trigonal BaCo2F6 [#162], +2.4% uniaxial deformation along [11-20]
functional: DFT-PBEsol
largest spin moment on one atom: 2.626 μB
energy relative to the unstrained cell: 0.925 meV/atom
uniaxial stress, positive in tension: 0.841 GPa

tetragonal K2NiCl5 [#107]
functional: DFT (LDA)
largest spin moment on one atom: 0.598 μB

matlockite-type gadolinium oxide chloride
functional: DFT-PBEsol
largest spin moment on one atom: 6.780 μB

tetragonal CrHfF6 [#139], AFM stacking of FM (110) layers
functional: HSEsol
largest spin moment on one atom: 3.757 μB

perovskite YTiO3 [#62]
functional: r2SCAN+D3(BJ)-ATM
largest spin moment on one atom: 0.713 μB
measured: ordered moment = 0.77 μB (powder, for Ti, low temperature, neutron diffraction)

Sr2FeTaO6, thin film exposing the (010) face, ca. 11 Å thick, outermost oxygen exchanged for selenium
functional: hybrid DFT (HSE06)
remark: doubtful: the result may owe much to the strain of another method's geometry
largest spin moment on one atom: 4.133 μB

trigonal BaMnZnF6 [#149]
functional: DFT (r2SCAN)
largest spin moment on one atom: 4.609 μB

CuSiO3 [Pmma], -0.8% biaxial strain in the (001) plane
functional: AM05+SOC
remark: not the ground state
largest spin moment on one atom: 0.625 μB
largest orbital moment on one atom, in size: 0.067 μB